compound & symmetry & theory & calculated band gap [eV] \\
\hline
NaMn$_{5}$O$_{8}$ & #8 & r²SCAN & 0.58 \\